Simulation summary

Crystal & Space group & Functional & Remark & Result \\
\hline
cubic Y4Co7Si6 & Im-3m & DFT (r2SCAN) & - & elastic constant C11 212 GPa; elastic constant C12 77.0 GPa; elastic constant C44 104 GPa \\
Sr4RhAg2 & C2/m & DFT (r2SCAN) & - & elastic constant C46 3.9 GPa \\
orthorhombic FeCo2Pt6 & Fmmm & DFT (r2SCAN) & - & elastic constant C44 104 GPa; elastic constant C55 163 GPa; elastic constant C66 104 GPa \\
monoclinic TiV2W2 & P21/m & DFT (r2SCAN) & - & elastic constant C44 77.0 GPa; elastic constant C55 76.2 GPa; elastic constant C66 61.4 GPa; elastic constant C15 16.4 GPa; elastic constant C25 -4.9 GPa; elastic constant C35 0.1 GPa \\
orthorhombic Co2RhAl8 & Immm & DFT (r2SCAN) & - & elastic constant C44 106 GPa; elastic constant C55 82.4 GPa; elastic constant C66 104 GPa \\
monoclinic BiScO4 & P2/c & DFT (r2SCAN) & - & elastic constant C46 -7.1 GPa \\
rhombohedral Eu2Au6Al3 & R-3c & DFT (r2SCAN) & - & elastic constant C11 140 GPa; elastic constant C12 74.0 GPa; elastic constant C13 80.3 GPa; elastic constant C33 134 GPa; elastic constant C44 33.0 GPa; elastic constant C14 -9.4 GPa \\
monoclinic AgZn6Al2 & C2/m & DFT (r2SCAN) & - & elastic constant C46 12.0 GPa \\
orthorhombic MoRu3P2 & Pmc21 & DFT (r2SCAN) & - & elastic constant C44 87.8 GPa; elastic constant C55 177 GPa; elastic constant C66 129 GPa \\
tetragonal LiSi2B & P42/nmc & DFT (r2SCAN) & - & elastic constant C11 255 GPa; elastic constant C12 29.0 GPa; elastic constant C13 45.2 GPa; elastic constant C33 229 GPa; elastic constant C44 95.2 GPa; elastic constant C66 71.5 GPa \\
monoclinic Ge2SiAs3 & C2/m & r²SCAN+rVV10 & - & elastic constant C46 17.4 GPa \\
triclinic AgCrF6 & P-1 & r²SCAN+U+rVV10 & - & elastic constant C44 21.7 GPa; elastic constant C55 38.4 GPa; elastic constant C66 21.1 GPa; elastic constant C14 -13.5 GPa; elastic constant C15 15.0 GPa; elastic constant C16 0.4 GPa \\
CaCrTi(PO4)3 & R3c & r²SCAN+U & - & elastic constant C11 230 GPa; elastic constant C12 98.6 GPa; elastic constant C13 96.7 GPa; elastic constant C33 218 GPa; elastic constant C44 69.7 GPa; elastic constant C14 -6.8 GPa \\
monoclinic C10H18CdO9 & C2/c & r²SCAN+rVV10 & - & elastic constant C46 -0.5 GPa \\
orthorhombic BaSr2ZnO4 & Cmcm & DFT (r2SCAN) & - & elastic constant C11 168 GPa; elastic constant C12 60.6 GPa; elastic constant C13 45.8 GPa; elastic constant C22 161 GPa; elastic constant C23 53.9 GPa; elastic constant C33 162 GPa \\
astrakhanite-type Na2Cd(SO4)2·4H2O & - & DFT (r2SCAN) & - & elastic constant C11 55.9 GPa; elastic constant C12 27.1 GPa; elastic constant C13 26.0 GPa; elastic constant C22 51.3 GPa; elastic constant C23 20.4 GPa; elastic constant C33 69.7 GPa \\
monoclinic Rh2SiSb & P21/m & DFT (r2SCAN) & - & elastic constant C11 328 GPa; elastic constant C12 122 GPa; elastic constant C13 118 GPa; elastic constant C22 237 GPa; elastic constant C23 131 GPa; elastic constant C33 229 GPa \\
SrCuScSeS2 & Cmcm & DFT (r2SCAN) & elastically unstable & elastic constant C44 -14.6 GPa; elastic constant C55 37.0 GPa; elastic constant C66 48.2 GPa \\
monoclinic AlSbTe3 & P21/m & r²SCAN+rVV10 & elastically unstable & elastic constant C11 36.0 GPa; elastic constant C12 9.0 GPa; elastic constant C13 7.7 GPa; elastic constant C22 58.9 GPa; elastic constant C23 10.9 GPa; elastic constant C33 39.1 GPa \\
cubic Ba2ZrSnO6 & Fm-3m & DFT (r2SCAN) & - & elastic constant C11 301 GPa; elastic constant C12 92.8 GPa; elastic constant C44 96.3 GPa \\
CuCoF6 & P-1 & r²SCAN+U & - & elastic constant C24 27.9 GPa; elastic constant C25 1.7 GPa; elastic constant C26 -5.6 GPa; elastic constant C34 -2.3 GPa; elastic constant C35 1.7 GPa; elastic constant C36 -2.5 GPa \\
monoclinic Bi2CuMnO6 & C2 & r²SCAN+U and HSE06 & - & elastic constant C44 49.0 GPa; elastic constant C55 20.0 GPa; elastic constant C66 47.5 GPa; elastic constant C15 -19.5 GPa; elastic constant C25 -2.8 GPa; elastic constant C35 -33.2 GPa \\
monoclinic Ag6Ge2O7 & P21 & DFT (r2SCAN) & - & elastic constant C11 84.8 GPa; elastic constant C12 59.7 GPa; elastic constant C13 57.8 GPa; elastic constant C22 87.0 GPa; elastic constant C23 66.2 GPa; elastic constant C33 79.8 GPa \\
monoclinic Ca3Pd4Si2 & C2/m & DFT (r2SCAN) & - & elastic constant C11 98.0 GPa; elastic constant C12 58.9 GPa; elastic constant C13 51.4 GPa; elastic constant C22 153 GPa; elastic constant C23 75.6 GPa; elastic constant C33 118 GPa \\